compound & symmetry & system & theory & remark & result \\
\hline
Pt3AlSi5 & C2/c & - & r2SCAN meta-GGA & metallic, and in good metals electrons carry most of the heat & B/G ratio 3.86; longitudinal wave velocity 5.11 km s⁻¹; S-wave velocity VS 2.24 km s⁻¹; mean acoustic wave velocity 2.53 km s⁻¹; Debye characteristic temperature 299 K; glass limit of κ_lat 0.84 W/m-K \\
Mn4P6N12S & I-43m & - & r2SCAN meta-GGA & - & B/G ratio 2.19; longitudinal wave velocity 8.39 km s⁻¹; S-wave velocity VS 4.47 km s⁻¹; mean acoustic wave velocity 4.99 km s⁻¹; Debye characteristic temperature 641 K; glass limit of κ_lat 1.8 W/m-K \\
YbPt4Hg & F-43m & - & r2SCAN meta-GGA & - & free-carrier plasma frequency 4.23 eV; root-mean-square Fermi velocity 2.93 ×10⁵ m/s; product of electrical resistivity ρ and carrier mean free path λ 12.4 ×10⁻¹⁶ Ω m²; transport spin polarization 37 % \\
YCoAl5 & P4/mmm & - & GGA-PBEsol & - & electron-phonon resistivity at 300 K 9.8 μΩ cm \\
Mg6Ag2Pd intermetallic & P-3m1 & with the lattice vectors of Mg6Rh2Pd & r2SCAN+SOC & - & N(E) within ~0.2 eV of EF 0.267 states/eV per atom \\
lithium strontium technetium nitride Li3SrTcN3 & R-3 & - & r2SCAN shifted to the HSE06 gap & - & static refractive index n(0) 2.81; optical dielectric constant 7.89; optical constant n at 589 nm 3.02; birefringence Δn at long wavelengths 0.310; birefringence at 589 nm 0.207; E_onset (direct absorption, α = 1/μm) 1.67 eV \\
rubidium yttrium scandium telluride Rb3YSc2Te6 & C2/m & - & r2SCAN + spin-orbit coupling & - & VB spin splitting 0.00 meV; valence-band linear Rashba/Dresselhaus spin-splitting coefficient 0.00 eV Å; SOC-induced conduction-band spin splitting 0.00 meV; spin-splitting parameter α of the conduction band 0.00 eV Å \\
sodium cerium neptunium selenide Na3Ce2NpSe6 & C2/m & - & r2SCAN+rVV10 & - & effective electron mass at 4° to the c direction 0.93 m_e; me* perpendicular to that axis 1.1 m_e \\
Mg2ScNi3 intermetallic & P4/mmm & - & MACE-MPA-0 (machine-learned potential) & - & C44 52.27 GPa; Poisson's ratio νH in the Hill approximation 0.300; speed of sound (longitudinal, polycrystalline) 5.329 km s⁻¹; transverse wave speed cT in a polycrystalline solid 2.850 km s⁻¹; ΘD (elastic) 386.5 K \\
TiMnRhIr & F-43m & - & r2SCAN meta-GGA & - & avg. Bader vol. (Ti) 8.8 Å3; avg. Bader vol. (Mn) 10.2 Å3; avg. Bader vol. (Rh) 17.6 Å3; avg. Bader vol. (Ir) 20.9 Å3 \\
TaGaSCl4 & C2 & - & r2SCAN+rVV10 & without LO-TO splitting & highest-frequency Γ mode without LO–TO splitting 492 cm^-1 \\
strontium lead sulfide Sr4PbS5 & I4/mmm & - & GGA-PBEsol & - & compression modulus 55 GPa \\
Ti3FeIr2 & P4/mmm & (110) surface, 10.3 Å film & r2SCAN+rVV10 & - & workfunction 4.57 eV \\
barium palladium silver germanide Ba2Pd4AgGe3 & P-4m2 & - & r2SCAN meta-GGA & - & volume 21.4 A^3/atom \\
SrCuGa2 intermetallic & Cmcm & - & r2SCAN meta-GGA & metallic, and in good metals electrons carry most of the heat & B/G ratio 1.90; longitudinal wave velocity 4.08 km s⁻¹; S-wave velocity VS 2.27 km s⁻¹; mean acoustic wave velocity 2.53 km s⁻¹; Debye characteristic temperature 273 K; glass limit of κ_lat 0.63 W/m-K \\
iron germanide Fe2Ge3 & P-4c2 & - & vdW-DF-cx & - & computed minimum direct energy gap 0.11 eV \\
Al2SSeTe & P1 & P1 order with 52% unlike pairs & PET-OMat-S (machine-learned potential) & - & ΔEf -0.75 eV atom⁻¹ \\
zinc vanadium nitride ZnVN2 & I-42d & - & r2SCAN meta-GGA & - & compression modulus 179 GPa \\
SrCa2YPd intermetallic & P4/mmm & - & r2SCAN meta-GGA & - & reflection dip wavelength λ_dip 690 nm; reflectance R(λ_dip) 61 % \\
HgI2 on SnS & - & - & r2SCAN+rVV10 with HSE06 band edges & - & ΔEc (top layer relative to the bottom layer) -0.870 eV \\
indium titanium selenide InTi3Se6 & R-3 & - & r2SCAN meta-GGA & - & electron-phonon resistivity at 300 K 130.0 μΩ cm \\
Zn8S3Se3Te2 & P3m1 & neutral V_Zn center (site 4 of 8), 48-atom host supercell & r2SCAN+D3(BJ) & doubtful & total spin moment per cell 0.500 μB; highest spin moment of any atom 0.037 μB \\
Hf3Co8Pd intermetallic & R3m & - & r2SCAN meta-GGA & - & shortest Co–Co bond length 2.38 Å; dNN(Hf–Co) 2.73 Å; dNN(Co–Pd) 2.77 Å \\
erbium palladium antimonide ErPdSb & F-43m & for T = 600 K & r2SCAN meta-GGA & - & lattice thermal conductivity κL 3.5 W/m-K; lattice thermal conductivity κ_pure of isotopically pure material 3.6 W/m-K; κph with boundary scattering for 100 nm grains 2.5 W/m-K; phonon thermal diffusivity 2.0 mm²/s; isochoric volumetric heat capacity 1.78 MJ/(m³ K); heat-capacity-weighted anharmonic linewidth-to-frequency ratio in percent 1.8 \\